[DFT-r2SCAN] AlxCo1−xP (x = 0.933) (F-43m), statistically disordered mixed crystal: average Al–P nearest-neighbor distance = 2.37 angstrom, average Co–P nearest-neighbor distance = 2.20 angstrom
[DFT-HSE06] orthorhombic AgAuO2 (Pmmm): calculated bandgap = 0.53 eV
[r2SCAN+rVV10] orthorhombic Al3BaIr(101) surface (Imma): surface formation energy = 1.17 J/m2
[HSE06 + spin-orbit coupling] orthorhombic CsCuSe3Zr (Cmcm), conduction electrons: (S²σ/τ)_max at room temperature = 21 ×10¹⁰ W/(m K² s), (S²σ/τ)_max at T = 600 K = 40 ×10¹⁰ W/(m K² s), (S²σ/τ)_max at T = 900 K = 52 ×10¹⁰ W/(m K² s)
[r2SCAN with HSE06 band edges] rhombohedral AsCuGeS (R3m), H in an interstitial position (H_i), growth conditions giving the lowest defect formation energy: formation energy in the +1 charge state with the Fermi level at the valence band maximum = 1.34 eV, formation energy in the 0 charge state with the Fermi level at the valence band maximum = 1.71 eV, formation energy in the -1 charge state with the Fermi level at the valence band maximum = 2.55 eV
[DFT-r2SCAN] tetragonal Pt5SiSn (P4/mmm) (remark: metallic, and in good metals electrons carry most of the heat): κel at room temperature from the Wiedemann–Franz relation = 41 W/(m·K), K/G = 2.94, longitudinal wave velocity = 4.41 km/s, S-wave velocity VS = 2.14 km/s, mean acoustic wave velocity = 2.40 km/s, Debye temp. = 284 K, glass limit of κ_lat = 0.76 W/(m·K)
[DFT-HSE06] orthorhombic ClLaO5ScSrY (Pcca): calculated minimum vertical gap between the valence and conduction bands = 5.69 eV
[DFT-r2SCAN] orthorhombic C2RhY (Amm2): unscreened Drude plasma energy = 2.51 eV, lowest principal unscreened plasma frequency = 2.19 eV, lowest volume plasmon energy Ep = 12.05 eV, absorptance averaged over the solar spectrum in the opaque limit = 57 %, hyperbolic window width = 0.62 eV